Calculated properties

[r²SCAN] AgVO2(SeO3) (Pbcm) (remark: has imaginary modes; without LO-TO splitting): highest optical phonon frequency at Γ = 971 1/cm
[PET-OMat-S (machine-learned potential)] Ba2AuSe (Pmmn, #59) (remark: without LO-TO splitting): highest optical phonon frequency at Γ = 110 1/cm
[HSE06] La2LuNi2 (Cmmm, #65) (remark: without LO-TO splitting): highest optical phonon frequency at Γ = 146 1/cm
[PBEsol] Tl2ZrCl4IBr (Cm, #8), biaxial ε_∥ = +3%, (001) plane (remark: without LO-TO splitting): highest optical phonon frequency at Γ = 300 1/cm